Simulation summary

NaNSiO (R3m) was studied in SCAN, where its E_form equals -0.70 eV/atom. A nanosheet of ZrSiTe (P4/nmm) (1 layer thick) was studied in r2SCAN+D3(BJ), where its cleavage energy equals 0.51 J/m2.